{"formula": "SrMnGe", "sg": "P4/nmm", "xc": "r2SCAN+rVV10", "bulk over shear modulus": 1.34, "longitudinal sound speed [km/s]": 4.42, "transverse sound speed [km/s]": 2.71, "mean sound speed [km/s]": 2.99, "Debye temperature [K]": 310, "minimum lattice thermal conductivity [W/(m K)]": 0.66}
{"formula": "hexagonal MoO₃", "sg": "P6₃", "case": "biaxially strained by +1.2% in the (101̄0) plane", "xc": "DFT-r2SCAN", "static permittivity": 14.6, "experiment": "unstrained MoO3 (Pnma): static permittivity 20 (300 K, average over directions)"}
{"formula": "ZrSeS on Mo0.25W0.75Se2", "xc": "r2SCAN+rVV10", "binding energy [meV/Å²]": 15.6, "spacing [Å]": 3.40, "interface dipole [eV]": 0.0944}
{"formula": "orthorhombic Hg₅IIn", "sg": "Imm2", "xc": "DFT-r2SCAN", "computed band gap with spin-orbit coupling [eV]": 0.00}